When tetragonal Mg4La3Sr in I4/mmm is calculated with r²SCAN+SOC (remark: doubtful: it includes the strain energy of another functional's geometry), the formation energy is -0.09 eV/atom.

When cubic InMgYLa in F-43m is calculated with r2SCAN, the permittivity at 633 nm (ε1) is 1.7 and the permittivity at 633 nm (ε2) is 25.